Computed values

When Hf2GeS4Se2 (Cm, No. 8) (-1% [010] uniaxial strain) is calculated with SevenNet-0+D3(BJ) (machine-learned potential), the lowest optical phonon at the zone centre (negative if imaginary) is 52.62 cm⁻¹.
We ran r2SCAN+rVV10 on orthorhombic Hf3AlN(001) on top of trigonal CaMg2Bi2(0001) and found that its shortest distance across is 2.16 Å and its interface dipole is 0.667 eV.
When substitutional carbon on the lanthanum site in hexagonal lanthanum oxide (P-3m1, No. 164) is calculated with HSE (remark: C_La(-3) can rearrange into a lower defect; C_La can rearrange into a lower defect; the host may rearrange around C_La(-3)), the metastable transition level above valence band (-2/-3) is 3.59 eV and the metastable transition level below conduction band (-2/-3) is 1.71 eV.
When hexagonal WS2(0001) on top of cubic RbAu(110) is calculated with r2SCAN+rVV10, the work of separation is 0.396 J/m², the shortest distance across is 3.28 Å and the interface dipole is 0.816 eV.
When ordered Hg0.2Zn0.8Te (R3m, No. 160) is calculated with HSE, the calculated band gap is 1.3 eV.
When the (111) surface of Ir3Co (C2/m, No. 12) (top layer Ir3Co, then Ir3Co) is calculated with r²SCAN, the work function is 5.4 eV.
We ran HSE on CuDy2TlS4 (Cmcm, No. 63) (remark: 4f levels left out) and found that its calculated band gap is 1.7 eV.
We ran r²SCAN on Ru15Sr16O48 (P-1, No. 2) and found that its states at the Fermi level is 0.18 per eV per atom.
When Pd4EuLaSi4 (P4/mmm, No. 123) is calculated with r²SCAN, the quadrupole coupling size (Eu) is 39.5 MHz, the highest NQR line (Eu) is 11.9 MHz, the field gradient Vzz (Pd) is 1.29 ×10²¹ V/m², the field gradient's asymmetry (Pd) is 0.46, the quadrupole coupling size (Pd) is 20.6 MHz and the highest NQR line (Pd) is 5.96 MHz.
When Sn2CoLa4 (I4/mmm, No. 139) is calculated with r²SCAN (remark: metallic, and in good metals electrons carry most of the heat), the bulk over shear modulus is 1.90, the longitudinal sound speed is 3.77 km/s, the transverse sound speed is 2.09 km/s, the mean sound speed is 2.33 km/s, the Debye temperature is 219 K and the minimum lattice thermal conductivity is 0.44 W/(m K).
We ran r2SCAN+U on PdCuLa2O6 (P2_1/c, No. 14) and found that its energy above hull is 0.0 meV/atom and its density is 7.28 g/cm³.
When RhPt2Zn (I-4m2) is calculated with PET-OMat-S (machine-learned potential), the shear modulus (Hill average) is 68.10 GPa, the Young's modulus (Hill average) is 184.0 GPa, the elastic constant C11 is 267.9 GPa, the elastic constant C12 is 173.4 GPa, the elastic constant C13 is 177.3 GPa and the elastic constant C33 is 264.2 GPa.